{"formula": "Ca4V2O9", "sg": "P-3c1", "xc": "r²SCAN", "volume of the conventional unit cell [Å³]": 373.5, "number of formula units Z": 2, "volume per atom [Å³]": 12.45}
{"formula": "sodium triselenide (Na2Se3)", "sg": "Cmc21, No. 36", "xc": "vdW-DF-cx", "volume of the conventional unit cell [Å³]": 481.9, "number of formula units Z": 4}